Calculated properties

crystal  space group  case  observed  method  remark  result
CaY5In4  P4/mmm, No. 123  -  -  r2SCAN  -  mean Bader basin volume (Ca) 19.9 Å³; mean Bader basin volume (Y) 25.0 Å³; mean Bader basin volume (In) 35.7 Å³
GaV2O5  C2/c, No. 15  -  -  r²SCAN+U  -  bulk over shear modulus 2.14; longitudinal sound speed 7.56 km/s; transverse sound speed 4.06 km/s; mean sound speed 4.53 km/s; Debye temperature 592 K; minimum lattice thermal conductivity 1.7 W/(m K)
CoPaI6  P-31m  -  -  r²SCAN+U+rVV10  -  electron mass (along c) 5.0 m_e
HfZrInN  P2/m  1 + 1 superlattice  -  r2SCAN  -  formation energy -1.18 eV/atom
Zn2SnAs3  Cc  -  -  r²SCAN+rVV10  -  elastic constant (C44) 15.1 GPa; elastic constant (C55) 19.0 GPa; elastic constant (C66) 25.4 GPa; elastic constant (C15) 7.8 GPa; elastic constant (C25) -8.6 GPa; elastic constant (C35) 1.3 GPa
Sc3ZrSi8  Pmm2, No. 25  -  -  r2SCAN  -  colour CIELAB (L*) 78; colour CIELAB (a*) 1; colour CIELAB (b*) 5; colour CIELAB (C*) 5
Zr4IrCu  I422  -  -  r2SCAN  -  calculated band gap with spin-orbit coupling 0.00 eV
příbramite (CuSbSe2)  Pnma  (001) surface, ending in CuSe over Se, from the bulk band edges  CuSbSe2 (Pnma): surface ionisation energy = 4.88 eV (hydrazine solution-processed film)  HSE06  -  surface ionization energy 5.90 eV
WSe2  P-6m2, No. 187  -  -  r²SCAN+rVV10 and r²SCAN  -  mean longitudinal polar phonon 29 meV
Li2PuSnBr8  P-1, No. 2  -  -  r²SCAN+rVV10  -  formation energy -1.41 eV/atom
BaInGe  P6_3/mmc, No. 194  -  -  r2SCAN  -  mean interband ε2 from 800 to 2500 nm 14
film of crystalline W3Zr on a-HfO2, with 4.5 interfacial O atoms per nm²  -  -  -  r²SCAN with HSE06 band edges  a learned potential made the glass; doubtful  hole barrier 4.068 eV
Ti2Rh  I4/mmm, No. 139  -  -  r2SCAN  -  mean Bader charge (Rh) -1.61 e
Mg2VNi3Sb3  Cc  -  -  r2SCAN  -  net magnetic moment 0.00 μB/atom
Y2CrO6  C2/c, No. 15  at T = 300 K  -  r2SCAN  -  frequency below which heat is carried (50%) 72 cm-1; frequency below which heat is carried (90%) 394 cm-1
Ni3PtSi4  P2_1/m, No. 11  -  -  r2SCAN  -  electron phonon coupling lambda 0.29; three lowest branches share of lambda 16 %; superconducting temperature 0.00 K; superconducting temperature anisotropic 0.00 K; Sommerfeld coefficient with phonon enhancement 6.6 mJ/(K² mol of formula units); states of both spins at Fermi level 0.27 per eV per atom
PaPu2F11  Ibam  -  -  r²SCAN+U  -  nearest neighbours (Pa–F) 2.22 Å; nearest neighbours (Pu–F) 2.24 Å
EuOsRhB2  F222  -  -  r2SCAN  -  mean Bader charge (Eu) 1.46 e; mean Bader charge (Os) -0.63 e; mean Bader charge (Rh) -0.51 e; mean Bader charge (B) -0.16 e
AgCNH2S2  I-42d, No. 122  free holes  -  r²SCAN + SOC  -  Seebeck coefficient at 600 K (doping 1e+18 per cm³) 787 μV/K; Seebeck coefficient at 600 K (doping 1e+19 per cm³) 588 μV/K; Seebeck coefficient at 600 K (doping 1e+20 per cm³) 390 μV/K; Seebeck coefficient at 600 K (doping 1e+21 per cm³) 192 μV/K
Ca2Pt2ZnAl  Ibam  -  -  r2SCAN  -  calculated band gap with spin-orbit coupling 0.00 eV
ZrTiW  Imma, No. 74  -  -  r2SCAN  -  interband ε2 (3 eV) 21; interband ε2 (5 eV) 12
TiNi4Au  F-43m, No. 216  at p = 10 GPa  -  r²SCAN+rVV10  -  calculated band gap 0.00 eV
AlNb3(PO4)6  R3, No. 146  -  -  r2SCAN  signs depend on the cell's orientation  piezoelectric stress coefficient (e11) 0.02 C/m²; piezoelectric stress coefficient (e14) -0.07 C/m²; piezoelectric stress coefficient (e15) 0.06 C/m²; piezoelectric stress coefficient (e22) 0.06 C/m²; piezoelectric stress coefficient (e31) -0.04 C/m²; piezoelectric stress coefficient (e33) -0.11 C/m²
AuIn2SbTe2  I-4m2, No. 119  -  -  PET-OMAD-S (machine-learned potential)  -  shear modulus (Hill average) 11.06 GPa; Young's modulus (Hill average) 30.72 GPa; elastic constant C11 69.12 GPa; elastic constant C12 27.05 GPa; elastic constant C13 40.62 GPa; elastic constant C33 57.82 GPa
Rh2Co4Pt  R3m, No. 160  -  -  r2SCAN  -  net magnetic moment 1.35 μB/atom
MgP4  P2_1/c, No. 14  -  -  HSE06 + SOC  -  undoped Seebeck coefficient (900 K) -50 μV/K
Cu2ZnSiTe2S2  Fmm2  -  -  r2SCAN  -  energy above hull 81 meV/atom; cohesive energy 3.43 eV/atom; density 5.09 g/cm³; formation energy with spin-orbit coupling -0.378 eV/atom
Ca2MgAu4Ga3  P-4m2, No. 115  -  -  r2SCAN  -  shear modulus 18.7 GPa; Young's modulus 52.0 GPa; Poisson ratio 0.39; density 8.83 g/cm³; hydrostatic bulk modulus 75.8 GPa; universal anisotropy index 0.35
BaSrCdF6  Imm2, No. 44  -  -  PET-MAD-S 1.6 (machine-learned potential)  -  lowest optical phonon at the zone centre (negative if imaginary) 72.54 cm⁻¹
Ga2Al5Sb7  R3m, No. 160  -  -  r2SCAN  -  lattice constant a 4.365 Å; lattice constant c 74.74 Å; density 4.551 g/cm³; mean distance to the nearest neighbour 2.669 Å; shortest distance from Ga to its first shell of neighbours 2.654 Å; longest distance from Ga to its first shell of neighbours 2.669 Å
Sr8ScAl3Ru4O24  Pm-3m  -  -  r²SCAN+U  -  largest atomic moment 1.57 μB; magnetisation 0.00 T; lead of parallel spins over the best other order -60 meV per magnetic atom
Ni3In4  C2/m, No. 12  -  -  r2SCAN  -  resistivity times mean free path along worst axis 14.5 ×10⁻¹⁶ Ω m²